Calculated properties

ordered AlP0.5Sb0.5 in #166 was studied in LDA, where its unit cell volume (hexagonal axes) equals 227.0 Å³ and its number of atoms in the cell equals 12.
Within r²SCAN, Cs4OBrI in #107 is found to have a unit cell volume (Z = 2) of 639.5 Å³.
YInNa2I6 in #146 was studied in r²SCAN, where its volume of the conventional unit cell (hexagonal axes) equals 1242 Å³ and its number of formula units Z equals 3.
SnGaFe12 in #10 was studied in r²SCAN, where its volume of the unit cell (14 atoms) equals 173.7 Å³.
Sn4Ni3Ir in #160 was studied in GGA-PBE, where its volume of the conventional unit cell (hexagonal axes) equals 419.5 Å³ and its number of atoms in the cell equals 24.
Cu2CaSiSe4 in #121 was studied in HSE06, where its unit cell volume equals 376.0 Å³, its number of atoms in the cell equals 16 and its volume per atom equals 23.50 Å³.
Within PW91, HfSiC2 in #186 is found to have a cell volume of 106.9 Å³ and a number of atoms in the cell of 8.
Within r²SCAN, Mo4Si in #198 is found to have a volume of the unit cell (Z = 4) of 302.6 Å³.
Within r²SCAN+rVV10, GdNaCs2P2 in #72 is found to have a cell volume V (24 atoms) of 802.3 Å³.
Within r²SCANh, matlockite-type BiOI is found to have a cell volume (6 atoms) of 153.1 Å³.
Within r²SCAN, Bi2Ni3S2 in #166 is found to have a unit cell volume (hexagonal axes, 21 atoms) of 377.8 Å³.
WTaZr8 in #2 was studied in GGA-PBEsol, where its cell volume V (Z = 1) equals 209.1 Å³.
HfNa2Cs2S4 in #21 was studied in GGA-PBEsol, where its cell volume equals 595.2 Å³ and its number of atoms in the cell equals 18.
Ni2BaF6 in #123 was studied in r²SCAN+U, where its cell volume V (Z = 1) equals 131.0 Å³ and its volume per atom equals 14.55 Å³.
Within MACE-MPA-0 (machine-learned potential), KBiO2 in R-3m is found to have a volume of the conventional unit cell (hexagonal axes) of 218.6 Å³, a number of atoms in the cell of 12 and a volume per atom of 18.22 Å³.
MoNbCN in #156 was studied in SevenNet-0 (machine-learned potential), where its unit cell volume (4 atoms) equals 43.73 Å³.
Al4SbP3 in #4 was studied in PET-OMAD-S+D3(BJ) (machine-learned potential), where its cell volume V equals 314.2 Å³ and its number of formula units Z equals 2.
Within HSE12, Al3Cu2CoCa3Sr3 in #8 is found to have a conventional cell volume (Z = 2) of 754.7 Å³.
Within GFN1-xTB (tight binding), Mo2W2SSe7 in #156 is found to have a cell volume (12 atoms) of 228.6 Å³.
hexagonal SmPO4 was studied in r²SCAN+rVV10, where its volume of the unit cell equals 267.5 Å³ and its number of atoms in the cell equals 18.
Within GGA-PBEsol, AlGaInP3 in #44 is found to have a unit cell volume (12 atoms) of 262.5 Å³.
Within r²SCAN+U, Ni2BaSiO6 in #11 is found to have a cell volume of 1043 Å³ and a number of formula units Z of 8.
Within r²SCAN+rVV10, Sc5Se4S in I4/m is found to have a volume of the conventional unit cell (20 atoms) of 393.4 Å³.
YCaSe2F in #129 was studied in GGA-PBEsol, where its conventional cell volume (Z = 2) equals 220.9 Å³ and its volume per atom equals 22.09 Å³.